Computed values

the rhenium phosphide ReP3 (space group Pnma, No. 62) was studied in r²SCAN + spin-orbit coupling (remark: The undoped crystal's own electrons and holes change the coefficient by 10 μV/K or more up to 10¹⁸ per cm³ at 300 K, up to 10²⁰ at 600 K and up to 10²⁰ at 900 K, and the second set's often at heavier doping and lower temperature too. Those values, of which some even have their sign reversed, hang on the gap, and on giving electrons and holes the same relaxation time. r2SCAN usually makes a gap too narrow), where its S (undoped, 600 K) equals -37 μV/K and its S (undoped, 900 K) equals -51 μV/K.
The (110) face of Mg5La2Y intermetallic (space group I4/mmm, No. 139) (film 7.7 angstroms in thickness) was studied in r2SCAN, where its surface energy γ equals 0.88 J/m².
the francium cobalt fluoride FrCoF4 (space group P-1, No. 2) was studied in r²SCAN+U, where its average net Bader charge per Fr atom equals 0.96 e, its average net Bader charge per Co atom equals 1.96 e and its average net Bader charge per F atom equals -0.73 e.
The (11-22) face of strontium cobalt ruthenium oxide SrCoRuO6 (space group P312, No. 149) (terminated by O over 2 O) was studied in r²SCAN+U, where its shift of the outer O atoms toward the vacuum, relative to the slab midplane equals -0.11 Å.
Within r²SCAN+rVV10, the rubidium lead bismuth chloride RbPb2BiCl8 (space group P2/m, No. 10) is found to have an energy above the hull (EAH) of 77 meV atom⁻¹, a cohesive energy of 3.15 eV per atom, a theoretical density of 4.25 g/cm3 and a SOC-corrected formation energy of -1.387 eV per atom.
Within PBEsol+DMFT, the (110) surface of Hf3TaMn4 (space group P4/mmm) (6.6 Å film) is found to have a highest long-lived on-site d-electron moment in the paramagnetic (PM) phase of 1.932 μ_B, a max. d-shell μ_inst of 2.623 μ_B and a mass enhancement m*/m of 2.522.
Within r²SCAN+rVV10, the radium strontium arsenide RaSrAs6 (space group Cm, No. 8) is found to have a plasma frequency ω_p of 0.75 eV, a v_F,rms of 3.11 ×10⁵ m/s, a λ × ρ_0 of 291 ×10⁻¹⁶ Ω m², a lowest Drude plasma frequency of 0.39 eV, a maximum Drude plasma frequency of 1.07 eV and a figure of merit ρλ along the optimal transport axis of 154 ×10⁻¹⁶ Ω m².
Within HSE06, the (100) surface of MnHP2O7 (space group P21/c) (ending in Mn over half a plane of O, half a plane of O and PO, from the bulk band edges) is found to have a valence band maximum below the vacuum level of 8.72 eV.
Within r2SCAN, Si4C4O (space group P-3m1, No. 164) is found to have an E_form of -0.62 eV per atom.
Within PET-OMat-S (machine-learned potential), As2TeSeBr2 (space group P1, No. 1) (remark: doubtful: it includes the strain energy of another functional's geometry) is found to have an E_form of -0.22 eV per atom.
Within r2SCAN, the (001) face of yttrium rhodium germanide YRhGe2 (space group Cmcm, No. 63) is found to have an E_vac − E_F of 4.18 eV.
LiBGeO4 (space group I-4, No. 82) was studied in PBEsol (remark: without LO-TO splitting), where its maximum zone-center phonon frequency (no LO-TO splitting) equals 924 cm^-1.
Within r²SCAN+U, BaYCuCoO5 (space group P4mm, No. 99) (remark: One compound that might be among its lowest competing phases, Cu5Co19O32 (structure by analogy, space group R3m, with 56 atoms in its primitive cell), went uncalculated, so the energy above the hull may be too low) is found to have an energy above the hull (EAH) of 1 meV atom⁻¹.
Within r2SCAN, the strontium scandium ruthenium oxide Sr2ScRuO6 (space group C2/m, No. 12) is found to have a shear modulus μ of 68 GPa and a modulus of elasticity of 179 GPa.
Within r2SCAN, Hf6VIr5 intermetallic (space group Cmmm, No. 65) is found to have a DOS at E_F with SOC of 0.61 per eV per atom and a cohesion energy calculated with SO coupling of 6.92 eV per atom.
Fe5Zn2Al intermetallic (space group I4/mmm, No. 139) was studied in r2SCAN, where its E_form equals -0.09 eV per atom.